{"compound": "RhSbP", "space_group": "P21/c", "method": "DFT-r2SCAN", "remark": "without LO-TO splitting", "maximum zone-center phonon frequency (no LO-TO splitting) [1/cm]": 426}